| Compound | Symmetry | Method | Bi-site Vzz [×10²¹ V/m²] | Electric field gradient asymmetry η at the bismuth nucleus | Bi NQCC (absolute value) [MHz] | Highest-frequency Bi NQR line [MHz] | Fe-site Vzz [×10²¹ V/m²] | Electric field gradient asymmetry η at the iron nucleus |
|---|---|---|---|---|---|---|---|---|
| Eu2BiFeO7 | #74 | r2SCAN+U | 28.4 | 0.39 | 290 | 47.7 | 4.08 | 0.72 |